Simulation summary

crystal  symmetry  case  functional  median phonon MFP for thermal transport [nm]  median vg (heat carriers) [km/s]  median lifetime of heat-carrying phonons [ps]
SrGeF  R-3m  at 600 K  r2SCAN  11  2.4  4.3
PdNi₂O₄  Cmmm  at 600 K  r2SCAN+U  18  3.3  4.7